{"compound": "rubidium uranate", "space_group": "I4/mmm, No. 139", "method": "DFT (PBEsol)", "conventional cell volume (14 atoms) [Å³]": 261.0}
{"compound": "TaNbW2S5O3", "space_group": "Cm", "method": "PET-MAD-S 1.6 (machine-learned potential)", "volume of the conventional unit cell [Å³]": 383.4, "number of atoms in the cell": 24}
{"compound": "barium digermanide", "space_group": "P6/mmm, No. 191", "method": "MACE-MPA-0 (machine-learned potential)", "volume of the conventional unit cell [Å³]": 88.38, "number of atoms in the cell": 3, "volume per atom [Å³]": 29.46}
{"compound": "Hg4SeS3", "space_group": "P-43m, No. 215", "method": "PET-OMat-S (machine-learned potential)", "unit-cell volume (8 atoms) [Å³]": 223.3}
{"compound": "Rh12TiAl3", "space_group": "Fmm2", "method": "DFT (PBEsol)", "unit-cell volume [Å³]": 878.6, "number of formula units Z": 4, "volume per atom [Å³]": 13.73}
{"compound": "intermetallic Nb2Zn3Al", "space_group": "R-3m, No. 166", "method": "r2SCAN meta-GGA", "unit cell volume (hexagonal axes) [Å³]": 269.1, "number of formula units Z": 3}
{"compound": "intermetallic WTi", "space_group": "Cmm2, No. 35", "method": "DFT (PBEsol)", "unit cell volume [Å³]": 253.0, "number of atoms in the cell": 16}
{"compound": "indium aluminum phosphide (InAlP2)", "space_group": "I-42d, No. 122", "method": "HSE06 hybrid DFT", "cell volume (16 atoms) [Å³]": 365.4, "volume per atom [Å³]": 22.84}
{"compound": "thallium yttrium telluride (TlYTe4)", "space_group": "P4/nbm, No. 125", "method": "r2SCAN+rVV10", "unit cell volume [Å³]": 394.8, "number of formula units Z": 2}
{"compound": "Zn3GeO5", "space_group": "P6_3/mmc, No. 194", "method": "r2SCAN meta-GGA", "unit cell volume (Z = 2) [Å³]": 182.5}
{"compound": "europium chromium oxide (Eu2Cr5O10)", "space_group": "P-1, No. 2", "method": "r2SCAN meta-GGA", "conventional cell volume (17 atoms) [Å³]": 208.9}
{"compound": "magnesium chromium vanadium oxide (Mg14CrVO16)", "space_group": "Pmmm, No. 47", "method": "r2SCAN+U", "cell volume V [Å³]": 302.7, "number of atoms in the cell": 32}
{"compound": "cesium tantalum oxide (Cs3TaO8)", "space_group": "I-42m, No. 121", "method": "WC", "cell volume V (24 atoms) [Å³]": 433.0}
{"compound": "Ti2GeSiO8", "space_group": "I-4, No. 82", "method": "DFT (PBEsol)", "unit-cell volume [Å³]": 218.5, "number of atoms in the cell": 24}
{"compound": "palladium vanadium fluoride (PdV2F12)", "space_group": "P-1, No. 2", "method": "r2SCAN+U+rVV10", "unit cell volume [Å³]": 186.3, "number of atoms in the cell": 15}
{"compound": "intermetallic WMo2Ru2", "space_group": "Fmm2, No. 42", "method": "r2SCAN+rVV10", "unit cell volume [Å³]": 301.0, "number of atoms in the cell": 20}
{"compound": "gallium nitride", "space_group": "P-6m2, No. 187", "method": "DFT (PBEsol)", "cell volume V (2 atoms) [Å³]": 19.92}
{"compound": "RuNiGe2", "space_group": "P21", "method": "DFT (PBEsol)", "unit-cell volume [Å³]": 106.0, "number of atoms in the cell": 8}
{"compound": "Hf4NbC2N3", "space_group": "Cm", "method": "DFT (PBEsol)", "cell volume V (20 atoms) [Å³]": 231.0}
{"compound": "chromium arsenide", "space_group": "P6_3/mmc, No. 194", "method": "r2SCAN+rVV10", "cell volume (Z = 2) [Å³]": 66.04, "volume per atom [Å³]": 16.51}
{"compound": "aluminum arsenide", "method": "r2SCAN meta-GGA", "unit cell volume (Z = 4) [Å³]": 183.1}
{"compound": "calcium niobium platinum germanide (Ca2NbPt3Ge4)", "space_group": "P-4m2, No. 115", "method": "r2SCAN meta-GGA", "volume of the conventional unit cell [Å³]": 191.4, "number of atoms in the cell": 10}
{"compound": "strontium arsenide (Sr4As3)", "space_group": "I-43d, No. 220", "method": "DFT (PBE)", "unit-cell volume (Z = 4) [Å³]": 862.3}
{"compound": "hafnium ditelluride", "space_group": "R-3m, No. 166", "method": "optB86b-vdW", "cell volume (hexagonal axes, Z = 3) [Å³]": 277.8, "volume per atom [Å³]": 30.86}
{"compound": "B2 MnHg", "method": "r2SCAN meta-GGA", "remark": "not the ground state", "cell volume V [Å³]": 36.93, "number of formula units Z": 1}
{"compound": "scandium thallium selenide (ScTlSe2)", "space_group": "R-3m, No. 166", "method": "RPBE", "unit-cell volume (hexagonal axes) [Å³]": 338.1, "number of formula units Z": 3}
{"compound": "TlGaO2", "space_group": "Ima2", "method": "r2SCAN meta-GGA", "volume of the unit cell [Å³]": 252.3, "number of formula units Z": 4}
{"compound": "ilmenite-type CaPbO3", "space_group": "R-3", "method": "r2SCAN meta-GGA", "unit-cell volume (hexagonal axes) [Å³]": 433.8, "number of formula units Z": 6}
{"compound": "intermetallic NbMnNi2", "space_group": "I4/mmm, No. 139", "method": "DFT (PBEsol)", "unit-cell volume [Å³]": 97.51, "number of formula units Z": 2}
{"compound": "barium yttrium aluminum oxide (BaYAlO4)", "space_group": "I4mm, No. 107", "method": "r2SCAN meta-GGA", "unit cell volume [Å³]": 185.8, "number of formula units Z": 2}
{"compound": "CdI2-type cobalt bromide", "method": "vdW-DF2", "volume of the unit cell [Å³]": 80.31, "number of atoms in the cell": 3}
{"compound": "Ba2Sr2SnS5", "space_group": "P1", "method": "DFT (PBEsol)", "cell volume V [Å³]": 283.0, "number of atoms in the cell": 10}